Calculated properties

r²SCAN+SOC gives MgCaSrAs<sub>2</sub> (space group Cmc2<sub>1</sub>) a Seebeck coefficient S (undoped, DOS scattering, 600 K) of -393 μV K⁻¹ and a Seebeck coefficient S (undoped, DOS scattering, 900 K) of -362 μV K⁻¹.

r²SCAN+SOC predicts that Ti<sub>2</sub>La<sub>2</sub>O<sub>5</sub>Se<sub>2</sub> (space group C2/m) (remark: The undoped crystal's own electrons and holes change the coefficient by 10 μV/K or more up to 10¹⁸ per cm³ at 900 K, and the second set's often at heavier doping and lower temperature too. Those values hang on the gap, and on giving electrons and holes the same relaxation time. r2SCAN usually makes a gap too narrow. HSE06 gives these bands a gap of 1.50 eV) has a Seebeck coefficient S (undoped, DOS scattering, 600 K) of 459 μV K⁻¹ and a Seebeck coefficient S (undoped, DOS scattering, 900 K) of 332 μV K⁻¹.